Formula; Symmetry; Method; Result
CuInSe2; P-4m2; r2SCAN+rVV10; "ε2^inter(0.5 eV) 3.1; ε2^inter(0.75 eV) 2.8; ε2^inter(1 eV) 2.7; ε2^inter(1.25 eV) 3.2; ε2^inter(1.5 eV) 3.8; ε2^inter(2 eV) 5.8"
YRu2Al10; Cmcm; DFT-r2SCAN; "ε2^inter(3 eV) 21; ε2^inter(5 eV) 12"
monoclinic Sc4GeSbTe2; P2/m, monoclinic; DFT-r2SCAN; "ε2^inter(3 eV) 11; ε2^inter(5 eV) 7.5"
Ba2Pd4PtSn3; P-4m2; DFT-r2SCAN; "ε2^inter(0.5 eV) 68; ε2^inter(0.75 eV) 38; ε2^inter(1 eV) 23; ε2^inter(1.25 eV) 16; ε2^inter(1.5 eV) 13; ε2^inter(2 eV) 12"
Sr3Ni3Cu; Cmcm; DFT-r2SCAN; "ε2^inter(3 eV) 11; ε2^inter(5 eV) 3.1"
orthorhombic AuBaGe2; Cmcm, orthorhombic; DFT-r2SCAN; "ε2^inter(0.5 eV) 4.4; ε2^inter(0.75 eV) 8.0; ε2^inter(1 eV) 11; ε2^inter(1.25 eV) 18; ε2^inter(1.5 eV) 22; ε2^inter(2 eV) 13"
hexagonal Mg2Ba; P63/mmc, hexagonal; DFT-r2SCAN; "ε2^inter(0.5 eV) 75; ε2^inter(0.75 eV) 63; ε2^inter(1 eV) 43; ε2^inter(1.25 eV) 30; ε2^inter(1.5 eV) 19; ε2^inter(2 eV) 9.0"
VFe4Sn; F-43m; DFT-r2SCAN; "ε2^inter(3 eV) 16; ε2^inter(5 eV) 7.8"